DFT results

When Zn3SeS2 (Cc) is calculated with r2SCAN, the VB1–VB2 splitting is 0.00 eV.

When AgPb2Cl5 (C2/c) is calculated with r2SCAN+rVV10, the VB1–VB2 splitting is 0.44 eV.

We ran r2SCAN on BaCa(HPO4)2 (P21/c) and found that its VB1–VB2 splitting is 0.00 eV.

When NaLi2ICl6 (P1) is calculated with r2SCAN+rVV10, the VB1–VB2 splitting is 0.16 eV.

When AgIn4AlTe8 (P-42m) is calculated with r2SCAN+rVV10, the VB1–VB2 splitting is 0.00 eV.

We ran r2SCAN+rVV10 on Cs2SeS2 (Cmc21) and found that its VB1–VB2 splitting is 0.09 eV.

We ran r2SCAN on SrCaZrTiO6 (F-43m) and found that its VB1–VB2 splitting is 0.00 eV.

When Na2CaV4O12 (P4/nbm) is calculated with r2SCAN, the VB1–VB2 splitting is 0.00 eV.

We ran r2SCAN on RaGaH5 (P21) and found that its VB1–VB2 splitting is 0.40 eV.

When anti-bixbyite Mg3As2 is calculated with r2SCAN, the VB1–VB2 splitting is 0.00 eV.

When UO2Br2 (Pnma) is calculated with r2SCAN, the VB1–VB2 splitting is 0.00 eV.

We ran r2SCAN+rVV10 on Pb3Bi2Te2Se4 (R-3m) and found that its VB1–VB2 splitting is 0.34 eV.

When LiBaPO4 (P6_3) is calculated with r2SCAN, the VB1–VB2 splitting is 0.00 eV.

We ran r2SCAN on Ta2Co2GaSb (I-42d) and found that its VB1–VB2 splitting is 0.00 eV.

When KLiZnS2 (I-4m2) is calculated with r2SCAN, the VB1–VB2 splitting is 0.00 eV.

When LiNbO3 (C2/c) is calculated with r2SCAN, the VB1–VB2 splitting is 0.05 eV.

We ran r2SCAN+rVV10 on NH4CuWSe4 (P1) and found that its VB1–VB2 splitting is 0.23 eV.

We ran r2SCAN+rVV10 on C16H17N (P2_1) and found that its VB1–VB2 splitting is 0.00 eV.

We ran r2SCAN+rVV10 on Tl2Se3 (C2/c) and found that its VB1–VB2 splitting is 0.09 eV.

When Mg2AsI (R-3m) is calculated with r2SCAN+rVV10, the VB1–VB2 splitting is 0.00 eV.

When CuAuS4 (P2_1/m) is calculated with r2SCAN, the VB1–VB2 splitting is 0.12 eV.

When C22H18Br4O4 (C2/m) is calculated with r2SCAN+rVV10, the VB1–VB2 splitting is 1.03 eV.

We ran r2SCAN on GaTaO4 (Cmmm) and found that its VB1–VB2 splitting is 0.42 eV.

When Tl2PtBr2Cl2 (Pmm2) is calculated with r2SCAN+rVV10, the VB1–VB2 splitting is 0.41 eV.